DFT results

beta-NiO4U by r2SCAN+U → mean phonon frequency ⟨ω⟩ for Ni atoms 195 cm⁻¹, mean phonon frequency ⟨ω⟩ for U atoms 162 cm⁻¹, mean phonon frequency ⟨ω⟩ for O atoms 394 cm⁻¹
AgInSeTe (R3m) by r2SCAN+rVV10 → phonon band center 107 cm⁻¹, TD derived from the average phonon frequency 204 K, widest phononic band gap 12 cm⁻¹, zero-point energy (ZPE) 19.8 meV/atom, cv at 298 K 0.226 kJ/(kg K)
BaPr2ZnO5 (barium praseodymium zinc oxide) (I4/mcm) by DFT-r2SCAN → mean phonon frequency ⟨ω⟩ for Ba atoms 97 cm⁻¹, mean phonon frequency ⟨ω⟩ for Pr atoms 146 cm⁻¹, mean phonon frequency ⟨ω⟩ for Zn atoms 204 cm⁻¹, mean phonon frequency ⟨ω⟩ for O atoms 345 cm⁻¹
A-site-ordered perovskite Cu3Fe4O12Pr by r2SCAN+U → mean phonon frequency ⟨ω⟩ for Pr atoms 137 cm⁻¹, mean phonon frequency ⟨ω⟩ for Cu atoms 269 cm⁻¹, mean phonon frequency ⟨ω⟩ for Fe atoms 247 cm⁻¹, mean phonon frequency ⟨ω⟩ for O atoms 442 cm⁻¹
FrCaH3 (francium calcium hydride) (Pm-3m) by DFT-r2SCAN → mean phonon frequency ⟨ω⟩ for Fr atoms 49 cm⁻¹, mean phonon frequency ⟨ω⟩ for Ca atoms 162 cm⁻¹, mean phonon frequency ⟨ω⟩ for H atoms 720 cm⁻¹
Ca2RuH6 (calcium ruthenium hydride) (Fm-3m) by DFT-r2SCAN → mean phonon frequency ⟨ω⟩ for Ca atoms 187 cm⁻¹, mean phonon frequency ⟨ω⟩ for Ru atoms 190 cm⁻¹, mean phonon frequency ⟨ω⟩ for H atoms 1073 cm⁻¹
Pt-Al compound Pt2Al3 (P-3m1) by DFT-r2SCAN → mean phonon frequency ⟨ω⟩ for Pt atoms 115 cm⁻¹, mean phonon frequency ⟨ω⟩ for Al atoms 277 cm⁻¹
Fe12CoGe3 (iron cobalt germanide) (Pm-3m) by DFT-r2SCAN → mean phonon frequency ⟨ω⟩ for Fe atoms 207 cm⁻¹, mean phonon frequency ⟨ω⟩ for Co atoms 181 cm⁻¹, mean phonon frequency ⟨ω⟩ for Ge atoms 161 cm⁻¹
H9NSi3 (P-1) by r2SCAN+rVV10 → mean phonon frequency ⟨ω⟩ for N atoms 612 cm⁻¹, mean phonon frequency ⟨ω⟩ for H atoms 1192 cm⁻¹, mean phonon frequency ⟨ω⟩ for Si atoms 334 cm⁻¹
AsCdCsO4 (P2_1/m) by DFT-r2SCAN → mean phonon frequency ⟨ω⟩ for Cs atoms 62 cm⁻¹, mean phonon frequency ⟨ω⟩ for Cd atoms 118 cm⁻¹, mean phonon frequency ⟨ω⟩ for As atoms 316 cm⁻¹, mean phonon frequency ⟨ω⟩ for O atoms 420 cm⁻¹
trilayer nickelate La4Ni3O8 by r2SCAN+U → mean phonon frequency ⟨ω⟩ for La atoms 134 cm⁻¹, mean phonon frequency ⟨ω⟩ for Ni atoms 202 cm⁻¹, mean phonon frequency ⟨ω⟩ for O atoms 354 cm⁻¹
AgIn5Se8 (silver indium selenide) (P-42m) by r2SCAN+rVV10 → mean phonon frequency ⟨ω⟩ for Ag atoms 73 cm⁻¹, mean phonon frequency ⟨ω⟩ for In atoms 122 cm⁻¹, mean phonon frequency ⟨ω⟩ for Se atoms 143 cm⁻¹